First-principles data

We ran r2SCAN on LaPS (Pnma, no. 62) (600 K) and found that its lattice thermal conductivity is 2.5 W m-1 K-1, its isotopically pure κph is 2.5 W m-1 K-1, its lattice thermal conductivity at a crystallite size of 100 nm is 2.0 W m-1 K-1, its lattice contribution to the thermal diffusivity is 1.5 mm²/s, its volumetric heat capacity at constant volume is 1.73 MJ/(m³ K) and its mode-heat-capacity-weighted average anharmonic linewidth as a percentage of frequency is 2.5.
We ran r2SCAN on Cs3NiH5 (P4/mbm, no. 127) and found that its Bader volume averaged over Cs sites is 38.8 Å³, its Bader volume averaged over Ni sites is 20.9 Å³ and its Bader volume averaged over H sites is 12.6 Å³.
When ScFeCo2 (R-3m, no. 166) is calculated with r2SCAN, the plasma energy ħω_p is 3.23 eV, the root-mean-square Fermi velocity is 2.83 ×10⁵ m/s, the ρ0 × λ is 16.4 ×10⁻¹⁶ Ω m², the lowest plasma frequency ωp is 2.73 eV, the max. plasma freq. is 3.46 eV and the ρλ along the most favorable axis is 14.9 ×10⁻¹⁶ Ω m².
When Fr2BaSrF6 (Fm-3m, no. 225) (+2% biaxial strain in (111), no Poisson relaxation) is calculated with HSE06+BSE, the binding energy E_bind of the lowest momentum-direct exciton is 1.080 eV, the lowest bright exciton energy is 6.327 eV and the 589 nm refractive index with excitonic contributions included is 1.554.
We ran r2SCAN on Hf2C (Fd-3m, no. 227) and found that its number of 5d electrons per hafnium atom in filled states is 2.9, its hafnium 5d band centre (filled states only, Fermi level at zero) is -2.43 eV, its number of 2p electrons per carbon atom in filled states is 3.3 and its carbon 2p band centre (filled states only, Fermi level at zero) is -3.61 eV.
When the (141) surface of MgGa4Se7 (Imm2) is calculated with r2SCAN, the surface energy is 0.41 J/m².
When huntite-type CeFe3(BO3)4 is calculated with r2SCAN+U, the average volume per atom is 10.2 Å³/atom.
When free carriers (electrons) in SrZn2N2 (P-3m1, no. 164) is calculated with HSE06 with spin–orbit coupling, the maximum S²σ/τ at 300 K is 1.6 ×10¹⁰ W/(m K² s), the maximum S²σ/τ at 600 K is 4.4 ×10¹⁰ W/(m K² s) and the maximum S²σ/τ at 900 K is 7.9 ×10¹⁰ W/(m K² s).
We ran LDA on Y4Bi3Sb (Cmmm, no. 65) and found that its average volume per atom is 29.2 Å³/atom.
When FrGeAt3 (R3m) is calculated with r2SCAN+rVV10 shifted to the HSE06 gap, the calculated absorption onset relative to the band gap is 0.02 eV, the absorption threshold for vertical transitions at α = 10 μm⁻¹ is 1.70 eV, the α_direct at λ = 589 nm is 24 per μm and the photovoltaic efficiency limit of a 0.5 μm film from direct optical transitions is 27.4 %.
When ScTi4N4 (P2/c, no. 13) is calculated with r2SCAN, the bulk modulus K is 220 GPa.
We ran HSE06 on HgZnSe2 (I-42d) (at 4.5 GPa) and found that its calculated lowest direct band-gap energy E_dir is 1.127 eV.
When a free-standing 2D crystal of V2Pt3S3Se7 (Cm, no. 8) (number of layers: 2) is calculated with rVV10, the cleaving energy is 0.49 J/m².
We ran PBEsol on neutral antisite Pd on the Ga sublattice (4-fold site) in Y2Pd4Ga3Ge (P-4m2, no. 115) (supercell size: 30 atoms) and found that its density of electronic states g(E) within roughly 0.4 eV on either side of the Fermi level is 0.541 states/eV per atom.
When K2LiPSe4 (Fddd, no. 70) is calculated with HSE06, the calculated Eg (direct) is 2.54 eV and the calculated E_gap with SO coupling is 2.45 eV.
We ran r2SCAN+rVV10 on CaGa2Se4 (Cccm) and found that its principal EFG component Vzz at the Ca site is 0.95 ×10²¹ V/m², its asymmetry parameter of the electric field gradient at Ca is 0.89, its magnitude of e²qQ/h at the Ca site is 0.936 MHz, its highest pure quadrupole resonance frequency of calcium is 0.183 MHz, its principal EFG component Vzz at the Ga site is -2.42 ×10²¹ V/m² and its asymmetry parameter of the electric field gradient at Ga is 0.59.
When Mn3Ni4Ge4 (Immm, no. 71) is calculated with r2SCAN, the plasma energy ħω_p is 3.69 eV, the root-mean-square Fermi velocity is 4.07 ×10⁵ m/s, the ρ0 × λ is 17.7 ×10⁻¹⁶ Ω m², the lowest plasma frequency ωp is 3.25 eV, the max. plasma freq. is 4.19 eV and the ρλ along the most favorable axis is 15.1 ×10⁻¹⁶ Ω m².
We ran r2SCAN+rVV10 on Au5Bi6 (C2/m, no. 12) and found that its ε1 at 633 nm is -20 and its absorptive part ε2 of the complex permittivity for 633 nm light is 25.
When C24H20N6O2 (P-1) is calculated with HSE06, the calculated Eg (direct) is 2.75 eV and the calculated E_gap with SO coupling is 2.74 eV.
When AgSF (P-1, no. 2) is calculated with r2SCAN, the number of 4d electrons per silver atom in filled states is 9.7, the silver 4d band centre (filled states only, Fermi level at zero) is -3.13 eV, the number of 3p electrons per sulfur atom in filled states is 3.9, the sulfur 3p band centre (filled states only, Fermi level at zero) is -4.39 eV, the number of 2p electrons per fluorine atom in filled states is 5.7 and the fluorine 2p band centre (filled states only, Fermi level at zero) is -3.35 eV.
When TiFeSb (F-43m) is calculated with r2SCAN+DMFT at 600 K with a fixed double counting, paramagnetic, the PM-state E_gap (DMFT) is 0.0 eV, the instantaneous on-site magnetic moment m_inst (DMFT) is 1.873 μB and the DMFT persistent local moment is 1.03 μB.
When the CoCu (0001) surface (P3m1, no. 156) is calculated with r2SCAN, the surface energy is 1.55 J/m².
When KTl2BiCl6 (R3) is calculated with r2SCAN+rVV10, the energy above hull (E_hull) is 50 meV per atom, the E_coh is 3.04 eV atom⁻¹, the density ρ is 4.49 g/cm3 and the formation energy E_f calculated with spin–orbit coupling (SOC) is -1.355 eV atom⁻¹.
We ran r2SCAN on the 119Sn Mössbauer effect in LaAu2InSn (P4/nmm, no. 129) and found that its Sn Mössbauer isomer shift with respect to CaSnO3 or SnO2 is 1.72 mm/s, its quadrupole splitting ΔEQ of Sn is -0.26 mm/s, its principal EFG component Vzz at the Sn site is 3.12 ×10²¹ V/m² and its asymmetry parameter of the electric field gradient at Sn is 0.00.